At the r²SCAN+rVV10 level, a substitutionally disordered alloy of (Sb0.75Rh0.25)2Se3 (Pnma) (remark: The cell didn't keep the structure that is given, since its atoms moved up to 1.2 Å from their sites, so its values are those of a distorted form) shows a mixing energy of 11.0 meV atom⁻¹, an alloy interaction parameter of 0.147 eV per shared site, a density of 6.10 g/cm3 and a volume expansion relative to Vegard's rule of -0.6 %.
According to r²SCAN+rVV10, a random alloy of Cd0.625Rh0.375Se (P63mc) (remark: The cell didn't keep the structure that is given, since its atoms moved up to 0.9 Å from their sites, so its values are those of a distorted form) has a mixing energy of 118.3 meV atom⁻¹, an alloy interaction parameter of 1.010 eV per shared site, a spin magnetisation per atom of 0.02 μB per atom, a density of 6.41 g/cm3 and a volume expansion relative to Vegard's rule of -2.4 %.